Au2 Bi1 Pd2, slab cut parallel to the (100) plane, about 14 Å thick, orientation given in the ordered crystal's axes, with copper in place of the outermost gold
functional: DFT (r2SCAN)
work function: 4.54 eV

cubic Ag1 In1 Pd1 Rh1 [F-43m]
functional: DFT (r2SCAN)
In 5s electron count per atom (filled states): 1.2
occupied In 5s band center relative to the Fermi level: -6.13 eV
In 5p electron count per atom (filled states): 2.1
occupied In 5p band center relative to the Fermi level: -3.48 eV